Computed values

[a learned potential, quasi-harmonic to first order, on a structure that the potential relaxed and DFT didn't] ZrLaP₂ in R-3m: average linear thermal expansion coefficient at room temperature (machine-learning potential) = 7.8 ppm/°C, average linear CTE (300–1000 K, MLIP) = 8.3 ppm/°C, Grüneisen γ (300 K, ML potential) = 1.52, constant-volume temperature derivative of pressure at room temperature from a machine-learned force field = 2.59 MPa/K, lattice thermal expansion coefficient (1/a)(da/dT) at room temperature with an ML potential = 9.1 ppm/°C, α_b (300 K, MLIP) = 9.1 ppm/°C